Task: estimate the r²SCAN result for Sc3AsTe2 in C2/m.
Answer: volume of the conventional unit cell (Z = 4) 572.2 Å³

Task: estimate the r²SCAN0 result for Hf7Sn8RuF48 in I4/mmm.
Answer: volume of the conventional unit cell (128 atoms) 2660 Å³ and volume per atom 20.78 Å³

Q: What does SevenNet-l3i5 (machine-learned potential) give for Ga7P3As3Sb in R3m?
A: The volume of the conventional unit cell (hexagonal axes) is 973.1 Å³ and the number of formula units Z is 3.

Q: What does r²SCAN give for Co2Fe in P4/mmm?
A: The volume of the conventional unit cell is 67.56 Å³ and the number of formula units Z is 2.

Q: What does CHGNet 0.3.0 (machine-learned potential) give for Pt3TeO6 in R3 (remark: doubtful: it relaxed to a cell whose proportions differ from the given one's by over 8%)?
A: The volume of the conventional unit cell (hexagonal axes) is 439.6 Å³ and the number of formula units Z is 3.

Task: estimate the SevenNet-0+D3(BJ) (machine-learned potential) result for C2H4FNS in P-1.
Answer: volume of the conventional unit cell (Z = 2) 183.1 Å³

Q: What does r²SCAN give for InNb3H in Ama2?
A: The volume of the conventional unit cell (20 atoms) is 310.8 Å³ and the volume per atom is 15.54 Å³.

Q: What does PBEsol give for Ti8CN4 in P-4m2?
A: The volume of the conventional unit cell is 148.8 Å³, the number of formula units Z is 1 and the volume per atom is 11.45 Å³.